Simulation summary

formula, space group, case, method, remark, result, expt.
Na2Ca2(CO3)3, Amm2, -, DFT-r2SCAN, -, energy above hull 0.0 meV/atom; cohesive energy 5.66 eV/atom; density 2.64 g/cm³, "density = 2.61 g/cm³ (shortite, X-ray)"
Ag3Al, C2/m, -, PBEsol+D3(BJ), -, density of states within about 0.2 eV of the Fermi level 0.273 states/eV per atom, -
Sr8Mg2Zn, "C2/m, #12", -, DFT-r2SCAN, -, density 2.80 g/cm³, -
ZrRuIn5, "P4/mmm, #123", -, DFT-r2SCAN, -, field gradient Vzz (Zr) -3.12 ×10²¹ V/m²; field gradient's asymmetry (Zr) 0.00; quadrupole coupling size (Zr) 13.3 MHz; highest NQR line (Zr) 3.98 MHz; field gradient Vzz (Ru) 1.92 ×10²¹ V/m²; field gradient's asymmetry (Ru) 0.00, -
Ba2MnHfSe5, Cmc21, at 600 K, r2SCAN+rVV10, -, cubic forces at classical thermal displacements percent of harmonic 28; four phonon percent of heat carrying phonons scattering 15; tunnelling percent of conductivity 28, -
Y3GaSi3(010), "Imm2, #44", 10.4 Å slab, DFT-HSE06, -, work function 3.8 eV, -
ScHf2, "C2/c, #15", -, DFT-r2SCAN, -, bulk modulus 90 GPa, -
AgGaTeSe, Cc, holes, r2SCAN + SOC, "The undoped crystal's own electrons and holes change the coefficient by 10 μV/K or more up to 10¹⁸ per cm³ at 900 K, and the second set's often at heavier doping and lower temperature too. Those values hang on the gap, and on giving electrons and holes the same relaxation time. r2SCAN usually makes a gap too narrow. HSE06 gives these bands a gap of 1.20 eV", "highest power factor over relaxation time (with a coefficient of at least 100 microvolt per K, 300 K) 4.3 ×10¹⁰ W/(m K² s)", -
La8Pd5Au, I-4, -, DFT-r2SCAN, -, formation energy -0.7 eV/atom, -
Ti3O3N2, "Cm, #8", T/K = 600, DFT-r2SCAN, -, lattice thermal conductivity 4.9 W/(m K); isotopically pure lattice thermal conductivity 4.9 W/(m K); lattice thermal conductivity in 100 nm grains 3.8 W/(m K); lattice thermal diffusivity 1.5 mm²/s; isochoric heat capacity 3.31 MJ/(m³ K); heat capacity weighted anharmonic linewidth percent of frequency 6.4, -
InSbI4, "C2/m, #12", -, r2SCAN+rVV10, -, nearest neighbours (Sb–I) 3.01 Å; nearest neighbours (In–I) 3.44 Å, -
La5PtGe2, Pbam, -, DFT-r2SCAN, -, calculated band gap 0.0 eV, -